LaPdAu4 (P-6m2) / r²SCAN / superconducting energy gap 0.15 meV / superconducting gap spread 51 % / superconducting London penetration depth 54 nm / ξ 520 nm / Sommerfeld constant γ including the electron-phonon factor (1 + λ) 10 mJ/(K² mol of formula units) / density of states at the Fermi level for both spins 0.44 per eV per atom
Y3NiAl3Ge2 (P-62m) / r²SCAN / superconducting energy gap 0.060 meV / superconducting London penetration depth 73 nm / ξ 1000 nm / Sommerfeld constant γ including the electron-phonon factor (1 + λ) 12 mJ/(K² mol of formula units) / density of states at the Fermi level for both spins 0.42 per eV per atom / free-carrier plasma frequency 3.2 eV
HfPdGa (P6̄2c) / r²SCAN / superconducting energy gap 0.17 meV / superconducting gap spread 34 % / superconducting London penetration depth 130 nm / ξ 200 nm / Sommerfeld constant γ including the electron-phonon factor (1 + λ) 3.8 mJ/(K² mol of formula units) / density of states at the Fermi level for both spins 0.35 per eV per atom
Pt₅TlSi (P4/mmm) / PBEsol with spin–orbit coupling / superconducting energy gap 0.016 meV / superconducting London penetration depth 59 nm / ξ 3800 nm / Sommerfeld constant γ including the electron-phonon factor (1 + λ) 13 mJ/(K² mol of formula units) / density of states at the Fermi level for both spins 0.57 per eV per atom / free-carrier plasma frequency 3.9 eV
SrCu₂Ga (R3̄m) / r²SCAN / superconducting energy gap 0.063 meV / superconducting London penetration depth 41 nm / ξ 1700 nm / Sommerfeld constant γ including the electron-phonon factor (1 + λ) 6.6 mJ/(K² mol of formula units) / density of states at the Fermi level for both spins 0.48 per eV per atom / free-carrier plasma frequency 5.8 eV
ZrMoN (P4/nmm) / r²SCAN / superconducting energy gap 0.24 meV / superconducting gap spread 75 % / superconducting London penetration depth 48 nm / ξ 330 nm / Sommerfeld constant γ including the electron-phonon factor (1 + λ) 4.4 mJ/(K² mol of formula units) / density of states at the Fermi level for both spins 0.42 per eV per atom
LaSn₂ (Cmmm) / r²SCAN / superconducting energy gap 0.13 meV / superconducting London penetration depth 59 nm / ξ 680 nm / Sommerfeld constant γ including the electron-phonon factor (1 + λ) 5.2 mJ/(K² mol of formula units) / density of states at the Fermi level for both spins 0.48 per eV per atom / free-carrier plasma frequency 4.2 eV
NbPt₂ (Immm) / PBEsol with spin–orbit coupling / superconducting energy gap 0.042 meV / superconducting London penetration depth 39 nm / ξ 2200 nm / Sommerfeld constant γ including the electron-phonon factor (1 + λ) 5.2 mJ/(K² mol of formula units) / density of states at the Fermi level for both spins 0.53 per eV per atom / free-carrier plasma frequency 5.9 eV